Computed values

With r²SCAN, we obtain for LiSiBO4 (space group I-4) a distance to the next valence band of 0.00 eV. With r²SCAN+rVV10, we obtain for BeTlCsBr4 (space group P21/m) a distance to the next valence band of 0.07 eV. With r²SCAN+rVV10, we obtain for ScLiKCl5 (space group C2/c) a distance to the next valence band of 0.01 eV. Calculations on TaPrNaKO5 (space group P4/nmm) with r²SCAN yield a distance to the next valence band of 0.36 eV. With r²SCAN, we obtain for CuLa3SiS7 (space group P63) a distance to the next valence band of 0.00 eV. Calculations on C9H13Ga (space group P-1) with r²SCAN+rVV10 yield a distance to the next valence band of 0.18 eV. Calculations on HgLiCsSe2 (space group I-4m2) with r²SCAN+rVV10 yield a distance to the next valence band of 0.00 eV. Calculations on C16H20N2O2 (space group P1) with r²SCAN+rVV10 yield a distance to the next valence band of 0.05 eV. With r²SCAN, we obtain for Ta2SrBa3O9 (space group P63/mmc) a distance to the next valence band of 0.00 eV. Calculations on Cd2LuSbO6 (space group R3) with r²SCAN yield a distance to the next valence band of 0.00 eV. Calculations on BiGaKH (space group P3m1) with r²SCAN+rVV10 yield a distance to the next valence band of 0.00 eV. Calculations on Cs3AgP2O8 (space group C2/m) with r²SCAN yield a distance to the next valence band of 0.00 eV. Calculations on In2BeCl4 (space group I-42m) with r²SCAN+rVV10 yield a distance to the next valence band of 1.35 eV. Calculations on Li2PdO6H6 (space group P-3) with r²SCAN+rVV10 yield a distance to the next valence band of 0.33 eV. With r²SCAN+rVV10, we obtain for BaCaGeSe4 (space group P21/m) a distance to the next valence band of 0.22 eV. Calculations on Ac2GeI2 (space group P-3m1) with r²SCAN+rVV10 yield a distance to the next valence band of 0.00 eV. With r²SCAN, we obtain for TaCaBaN3 (space group Cmcm) a distance to the next valence band of 0.00 eV. Calculations on LiTlC2O6 (space group R-3) with r²SCAN yield a distance to the next valence band of 0.03 eV. With r²SCAN, we obtain for half-Heusler NiScSb a distance to the next valence band of 0.00 eV. Calculations on LiGeSbTe3 (space group P3m1) with r²SCAN+rVV10 yield a distance to the next valence band of 0.20 eV. Calculations on PbTlNaCl6 (space group P-31c) with r²SCAN+rVV10 yield a distance to the next valence band of 0.00 eV. With r²SCAN, we obtain for NaAg2PS4 (space group I-42m) a distance to the next valence band of 0.20 eV. Calculations on BaSO4 (space group I41/amd) with r²SCAN yield a distance to the next valence band of 0.07 eV. Calculations on LiCs2AsS4 (space group Fddd) with r²SCAN+rVV10 yield a distance to the next valence band of 0.00 eV. Calculations on hexagonal Y(OH)3 (space group P63/m) with r²SCAN yield a distance to the next valence band of 0.65 eV. With r²SCAN+rVV10, we obtain for GaInSr2Se5 (space group Cmc21) a distance to the next valence band of 0.00 eV. Calculations on Y2NdK3Se6 (space group C2/m) with r²SCAN+rVV10 yield a distance to the next valence band of 0.00 eV. Calculations on Ba2PoF8 (space group Imm2) with r²SCAN yield a distance to the next valence band of 0.56 eV. With r²SCAN, we obtain for Lu4Ba3O9 (space group R32) a distance to the next valence band of 0.00 eV. Calculations on ZrHfCa2O6 (space group P21/c) with r²SCAN yield a distance to the next valence band of 0.00 eV. Calculations on CaBiTi(PO4)3 (space group R3c) with r²SCAN yield a distance to the next valence band of 0.54 eV. With r²SCAN+rVV10, we obtain for NpNa2Cs3S6 (space group C2/m) a distance to the next valence band of 0.03 eV.